First-principles data

Mg2SnAs2Se (I-4m2) | r2SCAN | bulk modulus: 52 GPa
VNi (Pmma) | HSE06 (remark: doubtful: it includes the strain energy of another functional's geometry) | formation energy: -0.11 eV per atom
spinel Mg2VO4, Zr substitutional on vanadium, 1 of 4 replaced | AM05 | density of states within about 0.4 eV of the Fermi level: 0.286 states/eV per atom | spin polarisation near the Fermi level: 98.43 % | net spin moment of the cell: 3 μB | largest spin moment on one atom: 1.062 μB
rhombohedral BaTiO3, Ba vacancy migration, ion charge: 2, path: the easiest | HSE06 on a learned potential's paths | migration barrier: 4.08 eV
YRhZn2 (Cmcm) | r2SCAN | interband ε2 (0.5 eV): 72 | interband ε2 (0.75 eV): 50 | interband ε2 (1 eV): 38 | interband ε2 (1.25 eV): 34 | interband ε2 (1.5 eV): 25 | interband ε2 (2 eV): 14
FeNi4Pt (Cmmm) | r2SCAN | log moment slope with log volume: 0.55 | hydrostatic bulk modulus: 216 GPa
Zn2SnO4 (P4122) | r2SCAN | electrons per atom (filled shells, O 2p): 5.2 | band centre from the valence band top (filled shells, O 2p): -2.69 eV
SrPd2Ge (Pnma) | r2SCAN | resistivity times mean free path along worst axis: 26.6 ×10⁻¹⁶ Ω m²